Simulation summary

Mo3P2Te2 (space group R3m) by r2SCAN+D4 => shear modulus 46 GPa, E 112 GPa
RuNb4S8 (space group P6_3/mmc) by r²SCAN => interband ε2 at 3 eV 9.8, interband ε2 at 5 eV 11
Tl2Zr(AsO4)2 (space group P-3) by r²SCAN => energy above hull (E_hull) 18 meV per atom, cohesive energy 4.79 eV atom⁻¹, crystallographic density Dx 5.51 g/cm3, DFT+SOC formation energy -1.812 eV atom⁻¹
Y3NiAlSe7 (space group P6_3), double counting: following, bands: pbesol, kelvin: 600 by PBEsol+DMFT at 600 K => spectral weight on magnetic ions normalised to the total at the poorer edge of the DMFT energy gap, assigned 0 if there is no gap or a broad band sets it 19 %